Compound; Symmetry; Case; Functional; Remark; Result
MnCa₂SbO₆; P2₁/m; temperature: 300 K; r²SCAN+U; -; "lattice thermal conductivity 4.9 W/(m K); isotopically pure lattice thermal conductivity 4.9 W/(m K); lattice thermal conductivity in 100 nm grains 3.5 W/(m K); lattice thermal diffusivity 1.8 mm²/s; isochoric heat capacity 2.75 MJ/(m³ K); heat capacity weighted anharmonic linewidth percent of frequency 2.2"
Pd₃IrLa₂Sb₄; P-4m2; -; r2SCAN; -; "states at the Fermi level per eV per atom of its element (La 5d) 0.53; states at the Fermi level per eV per atom of its element (La 4f) 0.088; states at the Fermi level per eV per atom of its element (Ir 5d) 0.97; states at the Fermi level per eV per atom of its element (Pd 4d) 0.20; states at the Fermi level per eV per atom of its element (Sb 5s) 0.039; states at the Fermi level per eV per atom of its element (Sb 5p) 0.29"
Co₂ZnSrF₈; P2/m; -; r²SCAN+U; -; net magnetic moment 0.00 μB/atom
wurtzite GaN; -; pair made of C substituting for Ga and As substituting for N; HSE06; "As_N–C_Ga(+5) may not be converged; As_N–C_Ga can rearrange into a lower defect"; "metastable transition level above valence band (+5/+4) 0.64 eV; metastable transition level below conduction band (+5/+4) 2.56 eV"
VCuRbCl₆; C2; -; HSE06; -; calculated least direct gap 2.57 eV
SnS₂O₆F₂; P2₁/c; -; r²SCAN and r²SCAN+rVV10; -; static dielectric constant 11.3
ZnNi₄La₂Si₃; P-4m2; -; r2SCAN; -; "unscreened plasma energy of free electrons 3.92 eV; least unscreened plasma energy over polarisations 2.89 eV; lowest plasmon 14.74 eV; plasmonic quality −ε1/ε2 at 633 nm 0.12; sunlight absorbed by an opaque piece 42 %; daylight through a 10 nm film 31 %"
BaPt2O6; P-31m; (10-11) surface, ending in 2 O over Pt; r2SCAN; -; tensile surface stress averaged over directions 0.5 N/m
PdAgNaCl₆; P4₂nm; -; r2SCAN; -; "energy above hull 31 meV/atom; cohesive energy 2.67 eV/atom; density 3.49 g/cm³"
FeSr₂H₆; Fm-3m; positive charge carriers (holes); r²SCAN+SOC; "The undoped crystal's own electrons and holes change the coefficient by 10 μV/K or more up to 10¹⁸ per cm³ at 900 K, and the second set's often at heavier doping and lower temperature too. Those values hang on the gap, and on giving electrons and holes the same relaxation time. r2SCAN usually makes a gap too narrow. HSE06 gives these bands a gap of 3.68 eV; The holes are so heavy that they may hop rather than move in bands, which the calculation assumes"; "Seebeck coefficient at 600 K (doping 1e+18 per cm³) 967 μV/K; Seebeck coefficient at 600 K (doping 1e+19 per cm³) 769 μV/K; Seebeck coefficient at 600 K (doping 1e+20 per cm³) 570 μV/K; Seebeck coefficient at 600 K (doping 1e+21 per cm³) 373 μV/K"
RuNb₂; P-3m1; under 6 GPa; HISS; -; lowest optical phonon at the zone centre (negative if imaginary) 200.8 cm⁻¹
CaCo2B2; Fddd; -; r2SCAN; -; "unscreened plasma energy of free electrons 2.08 eV; least unscreened plasma energy over polarisations 1.64 eV; lowest plasmon 13.07 eV; plasmonic quality −ε1/ε2 at 633 nm 0.04; sunlight absorbed by an opaque piece 47 %; daylight through a 10 nm film 28 %"
OsLa₆O₁₂; R-3; -; HSE06; -; calculated band gap 1.49 eV
PuVO3; P-1; -; r²SCAN+U; -; formation energy -3.09 eV/atom
TiSe₃; P2₁/m; -; r²SCAN+D3(BJ); -; mean distance from Se to its 3 nearest neighbours 2.568 Å
Fe₂Na₃Se₄; Pnma; -; r2SCAN; -; "largest spin moment within a sphere 3.42 μB; mean spin splitting in the top 1 eV of filled states 0.017 eV; mean spin splitting in the bottom 1 eV of empty states 0.007 eV"